Simulation summary

WSSe [R3m] / rev-vdW-DF2 / conventional cell volume (hexagonal axes): 174.7 Å³ / number of atoms in the cell: 9
Sc₆Co₂Ge [P-62m] / r2SCAN / unit-cell volume: 177.7 Å³ / number of atoms in the cell: 9 / volume per atom: 19.74 Å³
Sb₂Se₂Te [R-3m] / MACE-MPA-0+D3(BJ) (machine-learned potential) / unit-cell volume (hexagonal axes): 418.1 Å³ / number of formula units Z: 3
MoNb2W3 [P4/mmm] / HISS+SOC / unit cell volume: 97.66 Å³ / number of formula units Z: 1 / volume per atom: 16.28 Å³
Sn₂SSe [R-3m] / PBE / unit-cell volume (hexagonal axes): 314.9 Å³ / number of formula units Z: 3
ordered SnGe₀.₅Si₁.₅N₄ [Pm] / PBE / volume of the unit cell: 180.6 Å³ / number of atoms in the cell: 14
InMgSb [R3m] / PBEsol / volume of the conventional unit cell (hexagonal axes, 18 atoms): 484.9 Å³
Hg₂TiSe₄ [I-4] / PET-OMAD-S (machine-learned potential) / cell volume V: 371.9 Å³ / number of formula units Z: 2 / volume per atom: 26.57 Å³
CaMn₂NP [Cmcm] / PBEsol / cell volume V: 247.0 Å³ / number of atoms in the cell: 20
CdHg₃Se₄ [I-42m] / HISS / conventional cell volume: 459.4 Å³ / number of formula units Z: 2
CsAsSO₆ [P2₁/m] / r2SCAN+rVV10 / cell volume: 274.9 Å³ / number of formula units Z: 2
Ti₄C₃ [R-3m] / HSE06 / unit cell volume (hexagonal axes, 21 atoms): 238.4 Å³
YGa₃ [Pm-3m] / PET-MAD-S 1.6 (machine-learned potential) / cell volume V (4 atoms): 77.21 Å³ / volume per atom: 19.30 Å³
WNb₂Si₂ [P4/mbm] / LDA / conventional cell volume: 148.4 Å³ / number of formula units Z: 2
ordered Hf₀.₇₅Ti₀.₂₅O₂ [P-4m2] / MACE-MPA-0 (machine-learned potential) / unit cell volume (12 atoms): 132.0 Å³ / volume per atom: 11.00 Å³
KGaSnSe₄ [I222] / PBE / unit-cell volume (14 atoms): 474.3 Å³
Ac₂ZnO₄ [P4₂/ncm] / HSE06 / volume of the unit cell: 419.2 Å³ / number of atoms in the cell: 28 / volume per atom: 14.97 Å³
Y₄SnBiS₂ [P2/m] / vdW-DF3-opt2 / unit cell volume: 202.3 Å³ / number of formula units Z: 1
TaVO5 [Pm] / MACE-MPA-0 (machine-learned potential) / volume of the unit cell: 92.58 Å³ / number of formula units Z: 1
Y6Al2N [Fm-3m] / r2SCAN / cell volume V (36 atoms): 885.8 Å³ / volume per atom: 24.60 Å³
VWO₄ [P2/c] / r2SCAN+U / volume of the conventional unit cell: 134.2 Å³ / number of atoms in the cell: 12 / volume per atom: 11.18 Å³
Mo₅RuRhAl [Pmm2] / PBEsol / unit cell volume: 117.5 Å³ / number of atoms in the cell: 8
Ba₂P [P-3m1] / r2SCAN+rVV10 / volume of the unit cell: 150.4 Å³ / number of formula units Z: 1 / volume per atom: 50.14 Å³
PdPt2As2 [R-3m] / HSE06 / unit cell volume (hexagonal axes, 15 atoms): 258.7 Å³